Calculated properties

RaSrTi₂O₆ (space group P4/mmm) was studied in HSE, where its Nv*K* (electrons, HSE06) equals 4, its minimum eigenvalue of the electron effective mass tensor at the HSE06 level equals 0.72 m_0, its me* (HSE06, heaviest direction) equals 0.74 m_0, its HSE06 minimum direct CB1–CB2 splitting near the CBM equals 0.00 eV, its assured Fermi surface complexity factor for electrons from HSE06 equals 4 and its assured electron density-of-states effective mass (HSE06) equals 1.84 m_0.
Within r2SCAN+U, Ca₂MnGeO₆ (space group P2₁/c) (T = 300 K) is found to have a lattice thermal conductivity κL in the a direction of 7.4 W/(m·K), a lattice thermal conductivity along the b axis of 7.5 W/(m·K) and a lattice thermal conductivity along the c axis of 7.9 W/(m·K).
TmPdZn (space group P-62m) was studied in r²SCAN, where its L* equals 79, its CIELAB a* equals 8, its CIELAB yellow-blue coordinate b* equals 7 and its CIELAB chroma equals 10.
Within r²SCAN, Li₃(N₂H₄)(BH₄)₃ (space group P2₁) is found to have an E above hull of 94 meV/atom, an atomisation energy per atom of 3.25 eV atom⁻¹ and a density of 0.82 g/cm³.
YZn(110)/zinc-blende BN(110) was studied in r2SCAN+rVV10, where its minimum distance across the interface d_min equals 2.47 angstrom and its potential step due to the interface dipole equals -1.19 eV.
Within HSE, Sr₂ZnPoO₆ (space group C2/m) is found to have a calculated Eg of 1.62 eV.
Within r²SCAN, GdO₂ (space group C2/m) is found to have a shear modulus G of 58.3 GPa, a Young's modulus (Y) of 155 GPa, a transverse contraction ratio of 0.33, a density of 7.79 g/cm³, a bulk modulus (K) of 149 GPa and a universal anisotropic index of 1.2.
V2Pd9Al (space group P4/mmm) was studied in r2SCAN + SOC, where its magnetocrystalline anisotropy constant equals -0.12 MJ/m³ and its magnetocrystalline anisotropy (MCA) equals -0.064 meV per magnetic atom.
Within PBE0, the Sc(Zr)-Fᵢ associate in monoclinic zirconium(IV) oxide (remark: Sc_Zr–F_i can rearrange into a lower defect) is found to have a metastable transition level ε(-/2-) measured from the VBM of 1.85 eV.
Within r²SCAN, RhCuAuIn (space group Pmmm) is found to have a stiffness matrix element C44 of 79.1 GPa, a stiffness matrix element C55 of 68.1 GPa and a stiffness matrix element C66 of 92.4 GPa.
Within HISS+SOC, Ti₃C₂Ge (space group P6₃/mmc) (+1.6% (0001) biaxial strain, out-of-plane dimension fixed) is found to have a calculated Eg of 0.00 eV. In experiments on unstrained Ti3C2Ge (MAX phase, P63/mmc), the band gap is 0 eV (a metal, no gap).
HfSe₂Cl₁₂ (space group Fdd2) was studied in r2SCAN+rVV10 shifted to the HSE06 gap, where its refractive index at 589 nm for light polarized along a equals 2.16, its refractive index at 589 nm for light polarized along b equals 2.16 and its nc(589 nm) equals 2.20.
Within HSE06 + SOC, Si0.75Ge0.25/Si0.625Ge0.375 on Si0.75Ge0.25(001) is found to have a conduction band discontinuity ΔEc (positive if higher in Si₀.₆₂₅Ge₀.₃₇₅) of 0.081 eV, a valence band discontinuity ΔEv (positive if higher in Si₀.₇₅Ge₀.₂₅) of -0.126 eV, a calculated band gap Eg of Si₀.₇₅Ge₀.₂₅ of 1.020 eV and a calculated band gap Eg of Si₀.₆₂₅Ge₀.₃₇₅ of 0.976 eV.
Cd₂RhF₈ (space group C2/m) was studied in r²SCAN, where its minimum Rh–F interatomic distance equals 1.87 angstrom and its minimum Cd–F interatomic distance equals 2.20 angstrom.
Within r²SCAN, Sc₂Os₁₂P₇ (space group P6̄) is found to have a r2SCAN superconducting gap anisotropy on the Fermi surface of 23 %, a clean-limit coherence length (r2SCAN) of 155 nm, a defect-free London length λL with the r2SCAN functional of 115 nm, an electron–phonon coupling constant times mean square phonon energy in r2SCAN of 336 meV² and a logarithmically averaged phonon energy ħω_log of 19.3 meV.
AgInAt₄ (space group I4̄) (+1.6% (001) biaxial strain, out-of-plane dimension fixed) was studied in r2SCAN0+SOC, where its calculated lowest direct band-gap energy E_dir equals 2.163 eV.